Calculations on MnCo2Fe3 (P4/mmm, tetragonal) with PET-OMat-S (machine-learned potential) yield a volume of the conventional unit cell (6 atoms) of 68.10 Å³.
Calculations on Zn4AuHf (P6/mmm, hexagonal) with LDA yield a volume of the conventional unit cell (Z = 1) of 89.54 Å³ and a volume per atom of 14.92 Å³.
Calculations on ScLaSe3 (Pnma, orthorhombic) with HSE06 yield a volume of the conventional unit cell of 516.2 Å³, a number of atoms in the cell of 20 and a volume per atom of 25.81 Å³.
With SevenNet-l3i5 (machine-learned potential), we obtain for Ca4HgPb2 (R-3m) a volume of the conventional unit cell (hexagonal axes) of 690.3 Å³ and a number of atoms in the cell of 21.